crystal  space group  case  method  remark  result  measured
BaMg₂Ti₂O₇  Imm2  -  HSE06  -  electronic permittivity 4.30; refractive index 2.07; birefringence 0.102; reflectance below the gap 0.122; electronic polarisability 17.2 Å³ per formula unit  -
Pb₂TeSe  P4mm  -  PET-MAD-S 1.6 (machine-learned potential)  -  volume 32.3 Å³/atom  -
Y₃CuGeS₇  P6₃  -  r2SCAN  -  field gradient Vzz (Y) -5.42 ×10²¹ V/m²; field gradient's asymmetry (Y) 0.67; field gradient Vzz (Cu) 9.16 ×10²¹ V/m²; field gradient's asymmetry (Cu) 0.00; quadrupole coupling size (Cu) 48.7 MHz; highest NQR line (Cu) 24.4 MHz  -
ZB InP  -  Cd–C defect pair (Cd_{In}–C_{P})  HSE06  C_P–Cd_In(+2) can rearrange into a lower defect; the host may rearrange around C_P–Cd_In(+2); C_P–Cd_In can rearrange into a lower defect  binding energy (positive if they attract) (C_P(-1) + Cd_In(-1) + 4 h⁺ → C_P–Cd_In(+2)) 0.41 eV  -
Sm₂Ti₂O₅S₂  I4/mmm  -  r2SCAN  -  nearest neighbours (Ti–O) 1.80 Å; nearest neighbours (Sm–O) 2.48 Å; nearest neighbours (Sm–S) 2.84 Å  -
ZrSc7Sn4  I-42m  -  r2SCAN  without LO-TO splitting  highest zone-center phonon frequency 268 cm-1  -
MnCo₂Ni₈  C2/m  -  r2SCAN  -  net magnetic moment 1.18 μB/atom  -
MnPt3  P4/mmm  +0.8% biaxial strain in the (001) plane  v2-sregTM  -  density of states within about 0.4 eV of the Fermi level 0.863 states/eV per atom; largest spin moment on one atom 3.460 μB  unstrained MnPt3 (Pm-3m): ordered moment = 3.6 μB (for Mn)
Sn2P2O7  P-1  -  r2SCAN+rVV10  -  bulk modulus 18 GPa  -
Sc₃Ru₂Si  P4/mmm  -  r2SCAN+D3(BJ)  -  formation energy -0.73 eV/atom  -
CaMgAu₄Zn₂  R-3m  -  r2SCAN  -  mean Bader basin volume (Ca) 13.4 Å³; mean Bader basin volume (Mg) 5.4 Å³; mean Bader basin volume (Au) 25.6 Å³; mean Bader basin volume (Zn) 13.9 Å³  -
Na₂USe₃  C2/m  -  r2SCAN+rVV10  -  mean Bader basin volume (Na) 9.6 Å³; mean Bader basin volume (U) 20.7 Å³; mean Bader basin volume (Se) 38.1 Å³  -